Calculated properties

Q: What does r²SCAN+rVV10 give for NaCdBi intermetallic in P4/nmm?
A: The unit cell volume is 170.0 Å³ and the number of atoms in the cell is 6.

Q: What does r²SCAN+rVV10 give for the praseodymium silver telluride PrAgTe₂ in P4̄2₁m?
A: The cell volume is 254.5 Å³, the number of atoms in the cell is 8 and the volume per atom is 31.81 Å³.

Q: What does RPBE give for B2 ZrRu in Pm-3m?
A: The unit-cell volume (2 atoms) is 35.55 Å³.

Q: What does r²SCAN give for the lead mercury tin telluride Pb₃HgSn₂Te₆ in Amm2?
A: The cell volume V (Z = 2) is 791.6 Å³.

Q: What does PET-MAD-S 1.6 (machine-learned potential) give for the yttrium scandium nitride YSc₂N₃ in Immm?
A: The volume of the unit cell is 149.6 Å³ and the number of atoms in the cell is 12.

Task: estimate the MACE-MPA-0 (machine-learned potential) result for the barium cobalt oxide Ba₃Co₂O₆ in I4/mmm.
Answer: conventional cell volume 352.6 Å³ and number of atoms in the cell 22

Task: estimate the r²SCAN+D4 result for TmOCl in R-3m.
Answer: unit cell volume (hexagonal axes, 18 atoms) 331.9 Å³

Q: What does GGA-PBE give for Nb5Ni4Si4 in I4/m?
A: The volume of the unit cell is 367.1 Å³ and the number of formula units Z is 2.